Calculations on Pu3B2 [Amm2] with DFT-PBE yield a largest atom-resolved magnetic moment of 4.77 μB, a magnetic polarization J of 0.00 T, an abs((N_↑ − N_↓)/(N_↑ + N_↓)) at E_F of 0.0 % and a lowest energy among non-FM spin configurations, referenced to FM of -186 meV per magnetic atom.